DFT-r2SCAN predicts that zinc blende CdO has a C11 of 115 GPa, a C12 of 103 GPa and a C44 of 28.8 GPa.

r2SCAN+rVV10 predicts that C2H9Ag2N2S3Sb in Pc, no. 7 has a C44 of 9.4 GPa, a C55 of 13.7 GPa, a C66 of 9.3 GPa, a C15 of -0.7 GPa, a C25 of 0.1 GPa and a C35 of 2.3 GPa.

DFT-r2SCAN predicts that Lu2O5Ti in Pnma, no. 62 has a C11 of 236 GPa, a C12 of 99.5 GPa, a C13 of 99.8 GPa, a C22 of 261 GPa, a C23 of 129 GPa and a C33 of 261 GPa.

r2SCAN+rVV10 gives C2H7N3O3 in Pna21 a C44 of 7.5 GPa, a C55 of 22.4 GPa and a C66 of 11.1 GPa.

DFT-r2SCAN predicts that LaRhP2 in R-3m has a C11 of 249 GPa, a C12 of 85.8 GPa, a C13 of 81.0 GPa, a C33 of 173 GPa, a C44 of 78.8 GPa and a C14 of 40.6 GPa.

r2SCAN+U gives Ba2O6TiV in I4/mmm, no. 139 a C11 of 319 GPa, a C12 of 64.9 GPa, a C13 of 100 GPa, a C33 of 310 GPa, a C44 of 123 GPa and a C66 of 95.3 GPa.

DFT-r2SCAN gives Zr4O5N2 in P1 a C11 of 353 GPa, a C12 of 166 GPa, a C13 of 162 GPa, a C22 of 366 GPa, a C23 of 142 GPa and a C33 of 368 GPa.

r2SCAN+U gives BiCr2FeO8 in C2/m, no. 12 a C11 of 355 GPa, a C12 of 1.8 GPa, a C13 of 119 GPa, a C22 of 416 GPa, a C23 of 172 GPa and a C33 of 412 GPa.

DFT-r2SCAN gives Ga2Ni6Y3 in Im-3m, no. 229 a C11 of 168 GPa, a C12 of 83.4 GPa and a C44 of 70.1 GPa.

DFT-r2SCAN predicts that L12 AlCu3 has a C11 of 167 GPa, a C12 of 144 GPa and a C44 of 101 GPa.

DFT-r2SCAN predicts that Al2Ca5N8Si2 in Pbcn, no. 60 has a C11 of 238 GPa, a C12 of 97.4 GPa, a C13 of 61.8 GPa, a C22 of 253 GPa, a C23 of 72.4 GPa and a C33 of 282 GPa.

r2SCAN+U predicts that LuO3Ti in Cc, no. 9 has a C44 of 94.7 GPa, a C55 of 104 GPa, a C66 of 70.5 GPa, a C15 of -7.3 GPa, a C25 of -1.5 GPa and a C35 of -6.7 GPa.

DFT-r2SCAN gives BaMg4Sn3 in P4/mmm a C11 of 90.2 GPa, a C12 of 13.6 GPa, a C13 of 26.0 GPa, a C33 of 77.1 GPa, a C44 of 36.3 GPa and a C66 of 26.9 GPa.

DFT-r2SCAN predicts that BaPd2Ge in Pmmn has a C11 of 129 GPa, a C12 of 43.9 GPa, a C13 of 37.1 GPa, a C22 of 91.1 GPa, a C23 of 42.9 GPa and a C33 of 82.8 GPa.

r2SCAN+U gives CrGa2O6V in R3, no. 146 a C11 of 374 GPa, a C12 of 191 GPa, a C13 of 149 GPa, a C33 of 343 GPa, a C44 of 63.5 GPa and a C14 of 24.3 GPa.

DFT-r2SCAN predicts that As4Cu3K2O12 in C2/m, no. 12 has a C11 of 72.7 GPa, a C12 of 39.3 GPa, a C13 of 24.1 GPa, a C22 of 212 GPa, a C23 of 34.2 GPa and a C33 of 47.8 GPa.

DFT-r2SCAN predicts that CaCrAl11 in C2/m has a C44 of 58.9 GPa, a C55 of 46.3 GPa, a C66 of 47.1 GPa, a C15 of -0.1 GPa, a C25 of -2.6 GPa and a C35 of 1.7 GPa.

DFT-r2SCAN gives GePdSiY2 in C2/m, no. 12 a C46 of 5.0 GPa.

DFT-r2SCAN gives Sr2Ir4InSb3 in P-4m2 a C11 of 162 GPa, a C12 of 85.1 GPa, a C13 of 105 GPa, a C33 of 191 GPa, a C44 of 46.6 GPa and a C66 of 40.3 GPa.

DFT-r2SCAN predicts that Nb3Si4Ti2 in P2_1/c, no. 14 has a C46 of -2.9 GPa.

r2SCAN+rVV10 gives C8H15Cl3HgN2 in Cc, no. 9 a C44 of 1.9 GPa, a C55 of 3.1 GPa, a C66 of 4.6 GPa, a C15 of -1.4 GPa, a C25 of 1.8 GPa and a C35 of -0.8 GPa.

r2SCAN+rVV10 predicts that C6H8Ag2N4O6S in P-1, no. 2 has a C44 of 6.3 GPa, a C55 of 15.4 GPa, a C66 of 10.9 GPa, a C14 of 2.2 GPa, a C15 of 4.5 GPa and a C16 of 7.3 GPa.

DFT-r2SCAN predicts that Rh4SiZn3 in R-3m, no. 166 has a C11 of 338 GPa, a C12 of 159 GPa, a C13 of 137 GPa, a C33 of 371 GPa, a C44 of 87.1 GPa and a C14 of -11.0 GPa.

r2SCAN+rVV10 gives BaCl4Pd in Pbcn, no. 60 a C11 of 44.1 GPa, a C12 of 18.0 GPa, a C13 of 24.1 GPa, a C22 of 60.6 GPa, a C23 of 20.0 GPa and a C33 of 37.4 GPa.

r2SCAN+U predicts that Cr2O4Sr in P2_1/m, no. 11 has a C11 of 293 GPa, a C12 of 64.2 GPa, a C13 of 87.9 GPa, a C22 of 323 GPa, a C23 of 83.2 GPa and a C33 of 256 GPa.

DFT-r2SCAN gives MoRu7 in P-6m2, no. 187 a C11 of 578 GPa, a C12 of 198 GPa, a C13 of 190 GPa, a C33 of 654 GPa and a C44 of 191 GPa.

r2SCAN+rVV10 predicts that AuLaTe2 in Pbcm, no. 57 has a C44 of 33.6 GPa, a C55 of 12.8 GPa and a C66 of 22.3 GPa.

r2SCAN+rVV10 gives CuGd2KSe4 in Cmcm, no. 63 a C11 of 105 GPa, a C12 of 31.9 GPa, a C13 of 24.6 GPa, a C22 of 71.0 GPa, a C23 of 36.7 GPa and a C33 of 90.2 GPa.

DFT-r2SCAN gives BrCdS2Sb in C2/m, no. 12 a C11 of 52.0 GPa, a C12 of 25.7 GPa, a C13 of 16.4 GPa, a C22 of 87.3 GPa, a C23 of 25.0 GPa and a C33 of 41.0 GPa.

r2SCAN+rVV10 gives Au4Ba3Sb4 in C2/m, no. 12 a C46 of 1.1 GPa.

DFT-r2SCAN predicts that Pt2ScZn in P4/mmm, no. 123 has a C11 of 206 GPa, a C12 of 170 GPa, a C13 of 110 GPa, a C33 of 332 GPa, a C44 of 58.8 GPa and a C66 of 94.2 GPa.

DFT-r2SCAN predicts that PdS2Se2 in P-1, no. 2 has a C45 of -4.6 GPa, a C46 of 2.3 GPa and a C56 of 6.8 GPa.